Calculated properties

| compound | symmetry | functional | result |
|---|---|---|---|
| Zn5Rh6Mg | Immm, #71 | DFT (r2SCAN) | energy above the ground-state hull 0.0 meV atom⁻¹; E_coh 3.92 eV/atom; DOS at the Fermi level 0.51 per eV per atom; bare Sommerfeld coefficient 14.4 mJ/(mol K²); density 9.92 g/cm^3 |
| GaNiLaN | P4/nmm, #129 | DFT (r2SCAN) | energy above the ground-state hull 50 meV atom⁻¹; E_coh 4.97 eV/atom; DOS at the Fermi level 0.34 per eV per atom; bare Sommerfeld coefficient 3.20 mJ/(mol K²); density 7.24 g/cm^3 |
| Zn3CoLa4 | P4/mmm, #123 | DFT (r2SCAN) | energy above the ground-state hull 34 meV atom⁻¹; E_coh 3.34 eV/atom; DOS at the Fermi level 0.80 per eV per atom; bare Sommerfeld coefficient 15.04 mJ/(mol K²); density 6.56 g/cm^3 |
| mitrofanovite Pt3Te4 | - | r2SCAN+rVV10 | energy above the ground-state hull 0.0 meV atom⁻¹; E_coh 4.46 eV/atom; DOS at the Fermi level 0.29 per eV per atom; bare Sommerfeld coefficient 4.76 mJ/(mol K²); density 10.97 g/cm^3; heat of formation with spin-orbit effects included -0.380 eV/atom |
| TcZr2 | Cmcm, #63 | DFT (r2SCAN) | energy above the ground-state hull 0.0 meV atom⁻¹; E_coh 6.19 eV/atom; DOS at the Fermi level 0.67 per eV per atom; bare Sommerfeld coefficient 4.74 mJ/(mol K²); density 7.91 g/cm^3 |
| Ir4Eu3Ge4 | I-43m, #217 | DFT (r2SCAN) | energy above the ground-state hull 7 meV atom⁻¹; E_coh 5.36 eV/atom; DOS at the Fermi level 0.76 per eV per atom; bare Sommerfeld coefficient 19.8 mJ/(mol K²); density 11.24 g/cm^3; heat of formation with spin-orbit effects included -0.757 eV/atom |
| PtPSe4 | C2/m, #12 | r2SCAN+rVV10 | energy above the ground-state hull 93 meV atom⁻¹; E_coh 3.63 eV/atom; DOS at the Fermi level 0.43 per eV per atom; bare Sommerfeld coefficient 6.12 mJ/(mol K²); density 7.00 g/cm^3; heat of formation with spin-orbit effects included -0.213 eV/atom |
| Pt6Ni5Ta | Cmmm, #65 | DFT (r2SCAN) | energy above the ground-state hull 6 meV atom⁻¹; E_coh 5.77 eV/atom; DOS at the Fermi level 0.78 per eV per atom; bare Sommerfeld coefficient 22.1 mJ/(mol K²); density 16.74 g/cm^3; heat of formation with spin-orbit effects included -0.317 eV/atom |
| RuCu3S4 | I-42m, #121 | DFT (r2SCAN) | energy above the ground-state hull 93 meV atom⁻¹; E_coh 4.06 eV/atom; DOS at the Fermi level 0.38 per eV per atom; bare Sommerfeld coefficient 7.12 mJ/(mol K²); density 4.96 g/cm^3 |
| Ga3PdNi2 | P4/mmm, #123 | DFT (r2SCAN) | energy above the ground-state hull 71 meV atom⁻¹; E_coh 4.07 eV/atom; DOS at the Fermi level 0.39 per eV per atom; bare Sommerfeld coefficient 5.46 mJ/(mol K²); density 9.38 g/cm^3 |
| MgHfIr2 | P4/mmm | DFT (r2SCAN) | energy above the ground-state hull 43 meV atom⁻¹; E_coh 6.45 eV/atom; DOS at the Fermi level 0.11 per eV per atom; bare Sommerfeld coefficient 1.00 mJ/(mol K²); density 15.25 g/cm^3; heat of formation with spin-orbit effects included -0.853 eV/atom |
| Y2NS | P63/mmc, #194 | DFT (r2SCAN) | energy above the ground-state hull 28 meV atom⁻¹; E_coh 6.08 eV/atom; DOS at the Fermi level 0.37 per eV per atom; bare Sommerfeld coefficient 3.44 mJ/(mol K²); density 5.20 g/cm^3 |